Formula  Space group  experiment  Functional  Result
SrMg<sub>4</sub>Sc  F-43m  -  WC  calculated energy band gap 0.0 eV
CuCrO<sub>2</sub>  R-3m  band gap 3.2 eV  HSE06  calculated energy band gap 3.3 eV
AgSb2F12  P-1  -  HSE06  largest absolute integrated magnetization in any Ag atomic sphere 0.67 Bohr magnetons
Li<sub>4</sub>NpS<sub>5</sub>  I4/m  -  HSE06  calculated energy band gap 1.6 eV